r²SCAN with spin–orbit coupling predicts that tetragonal Ag2 Cu1 S4 Sb1 [I4̄2m] (remark: The undoped crystal's own electrons and holes change the coefficient by 10 μV/K or more up to 10¹⁹ per cm³ at 300 K, up to 10²⁰ at 600 K and up to 10²⁰ at 900 K, and the second set's often at heavier doping and lower temperature too. Those values, of which some even have their sign reversed, hang on the gap, and on giving electrons and holes the same relaxation time. r2SCAN usually makes a gap too narrow. HSE06 gives these bands a gap of 0.68 eV) has a undoped Seebeck coefficient (300 K) of -59 μV/K, a undoped Seebeck coefficient (600 K) of -59 μV/K and a undoped Seebeck coefficient (900 K) of -61 μV/K.
PBEsol gives cubic In4 Y1 Zr1 [F4̄3m] a formation energy of -0.27 eV/atom.